DFT results

tetragonal EuIr2Si2 [I4/mmm]; r²SCAN+rVV10 (remark: in its own antiferromagnetic order); total magnetic moment per formula unit 0.00 μB
tetragonal V2NbCo3 [P4/mmm]; hybrid DFT (HSE06) (remark: doubtful: it relaxed to a cell whose proportions differ from the given one's by over 8%; another spin order may be lower); net magnetic moment 6.10 μB/formula unit
monoclinic TlGd4Al3Ta2O16 [Cc]; r²SCAN+rVV10 (remark: the magnetic order is undecided); net magnetic moment 0.00 μB per formula unit
tetragonal NaV2O2F5 [I4/mmm]; r²SCAN+rVV10; net moment per formula unit 0.00 μB
cubic RhSi2 [Fm-3m]; DFT (PBE); total spin moment 0.00 μB/formula unit
Zr(CO3)2 [P31c]; r²SCAN+rVV10; magnetic moment 0.00 μB/formula unit
NiAs-type BeSe; DFT (r2SCAN); total spin moment 0.00 μB/formula unit
trigonal TaWSe4 [P3m1]; r²SCAN+D4; total spin moment per formula unit 0.00 μB
orthorhombic Fe8Mn3Pt2Ni3 [Amm2]; DFT (PBEsol) (remark: doubtful; another spin order may be lower); magnetic moment 18.62 μB/formula unit
Nb4W3Mn [P4/mmm]; DFT (r2SCAN); magnetic moment 0.00 μB per formula unit
Rb2PbLa6SnTe6 [Fm-3m]; r²SCAN+rVV10; magnetic moment 0.00 μB per formula unit
tetragonal BaAc2P2 [P4/nmm]; DFT (r2SCAN); total magnetic moment per formula unit 0.11 μB
monoclinic CuAu2F12 [C2/c]; r²SCAN+U; total spin moment 1.00 μB/formula unit
chalcopyrite NaPN2 [I-42d]; DFT (r2SCAN); magnetic moment 0.00 μB/formula unit
cubic FeRhPtCu [F-43m]; DFT (r2SCAN); total spin moment 4.4 μB per formula unit
hexagonal In3N [P6_3/mcm]; DFT (r2SCAN); total spin moment per formula unit 0.00 μB